First-principles data

Compound, Symmetry, Case, Functional, Remark, Result
S1 Se7 Ta1 W3, #156, -1.5% axial strain along [11-20] at fixed cross-section, HSE06+D3(BJ), -, electronic DOS in a window of about ±0.4 eV centered on the Fermi energy 0.144 states/eV per atom
C7 Y4, #14, hole carriers, r2SCAN+SOC, "The undoped crystal's own electrons and holes change the coefficient by 10 μV/K or more up to 10¹⁹ per cm³ at 900 K, and the second set's often at heavier doping and lower temperature too. Those values hang on the gap, and on giving electrons and holes the same relaxation time. r2SCAN usually makes a gap too narrow. HSE06 gives these bands a gap of 1.19 eV", Seebeck coefficient S at T = 300 K and doping concentration 1e+18 cm⁻³ 474 μV K⁻¹; Seebeck coefficient S at T = 300 K and doping concentration 1e+19 cm⁻³ 284 μV K⁻¹; Seebeck coefficient S at T = 300 K and doping concentration 1e+20 cm⁻³ 137 μV K⁻¹
LaTbOs2P2O2, P4mm, -, r2SCAN meta-GGA, -, density of states at the Fermi level with spin-orbit coupling 0.17 per eV per atom
C18H20N2NiO4, #2, -, r2SCAN+rVV10, -, elastic stiffness constant C45 -0.5 GPa; elastic stiffness constant C46 -3.3 GPa; elastic stiffness constant C56 0.9 GPa
Al8 Ca3 Pd3, #12, -, r2SCAN meta-GGA, -, unscreened Drude plasma energy 3.42 eV; minimum unscreened plasma energy over polarizations 2.25 eV; energy of the lowest plasmon mode 14.11 eV; −ε1/ε2 at 633 nm 0.25; solar absorptance at zero transmittance 38 %; daylight transmittance of a 10 nm film 22 %
Mo2 S3 Te3 W1, #8, "2D form, N = 2 layers", PET-OMat-S+D3(BJ) (machine-learned potential), -, cleavage energy Ecl 0.67 J/m^2
B2 Fe1 Mn2, #127, -, DFT (PBEsol), -, transverse elastic wave velocity in the polycrystal 4.837 km/s; ΘD (elastic) 784.1 K
YIr3P2, C2/m, -, r2SCAN meta-GGA, -, g(EF) 0.20 per eV per atom